DFT results

DFT-r2SCAN run on MgV₅O₁₀ (P1̄, triclinic) finished: largest local moment = 1.36 μB, μ_0M = 0.50 T, unsigned degree of spin polarisation at E_F = 100 %, energy by which FM order is favored over the best competing order = 10 meV per magnetic atom
DFT-r2SCAN run on Cu₆MgO₈ (Fm3̄m, cubic) (remark: the magnetic order is undecided) finished: largest local moment = 0.46 μB, μ_0M = 0.13 T, unsigned degree of spin polarisation at E_F = 64 %, energy by which FM order is favored over the best competing order = -12 meV per magnetic atom
r²SCAN+rVV10 run on MgCoTe₃ (P2₁, monoclinic) (remark: the magnetic order is undecided) finished: largest local moment = 1.28 μB, μ_0M = 0.09 T, unsigned degree of spin polarisation at E_F = 100 %, energy by which FM order is favored over the best competing order = 0.0 meV per magnetic atom
DFT-r2SCAN run on Sc6Tl2O (Fm-3m) finished: largest local moment = 0.32 μB, μ_0M = 0.26 T, unsigned degree of spin polarisation at E_F = 85 %, energy by which FM order is favored over the best competing order = 9 meV per magnetic atom
DFT-r2SCAN run on MnCoGa (P-3m1) finished: largest local moment = 3.54 μB, μ_0M = 0.00 T, unsigned degree of spin polarisation at E_F = 0.00 %, energy by which FM order is favored over the best competing order = -25 meV per magnetic atom
DFT-r2SCAN run on Sc₃TlB₅ (P3̄m1, trigonal) finished: largest local moment = 0.13 μB, μ_0M = 0.05 T, unsigned degree of spin polarisation at E_F = 8 %
DFT-r2SCAN run on Mg₃Co₄Ge₃ (P4/nmm, tetragonal) finished: largest local moment = 2.12 μB, μ_0M = 0.18 T, unsigned degree of spin polarisation at E_F = 12 %
DFT-r2SCAN run on Mn₅Co₆As (Cmmm, orthorhombic) finished: largest local moment = 3.19 μB, μ_0M = 1.85 T, unsigned degree of spin polarisation at E_F = 100 %, energy by which FM order is favored over the best competing order = 67 meV per magnetic atom
DFT-r2SCAN run on RbLa2Mn2O7 (I4/mmm) finished: largest local moment = 2.87 μB, μ_0M = 0.00 T, unsigned degree of spin polarisation at E_F = 0.00 %, energy by which FM order is favored over the best competing order = -7 meV per magnetic atom
DFT-r2SCAN run on Mn2B2H (I41/amd) (remark: the magnetic order is undecided) finished: largest local moment = 1.98 μB, μ_0M = 0.00 T, unsigned degree of spin polarisation at E_F = 0.00 %, energy by which FM order is favored over the best competing order = 0.0 meV per magnetic atom
DFT-r2SCAN run on Ti4MnIn2Al (P4/mmm) finished: largest local moment = 3.49 μB, μ_0M = 0.00 T, unsigned degree of spin polarisation at E_F = 0.00 %, energy by which FM order is favored over the best competing order = -52 meV per magnetic atom
r²SCAN+U+rVV10 run on Co₂HfSnO₆ (P3̄m1, trigonal) finished: largest local moment = 2.49 μB, μ_0M = 0.00 T, unsigned degree of spin polarisation at E_F = 0.00 %, energy by which FM order is favored over the best competing order = -83 meV per magnetic atom
r²SCAN+U run on Cs₃K₂BaNi₆O₁₂ (P1̄, triclinic) finished: largest local moment = 1.60 μB, μ_0M = 0.00 T, energy by which FM order is favored over the best competing order = -17.5 meV per magnetic atom
DFT-r2SCAN run on Mn₃ScO₆ (P1, triclinic) finished: largest local moment = 3.89 μB, μ_0M = 0.22 T, energy by which FM order is favored over the best competing order = -63 meV per magnetic atom
r²SCAN+D4 run on NbTe₅ (P2₁/m, monoclinic) (remark: the magnetic order is undecided) finished: largest local moment = 0.23 μB, μ_0M = 0.02 T, unsigned degree of spin polarisation at E_F = 45 %, energy by which FM order is favored over the best competing order = 0.6 meV per magnetic atom
r²SCAN+U run on NiGeTeO₆ (P4₂nm, tetragonal) finished: largest local moment = 1.70 μB, μ_0M = 0.00 T, energy by which FM order is favored over the best competing order = -7 meV per magnetic atom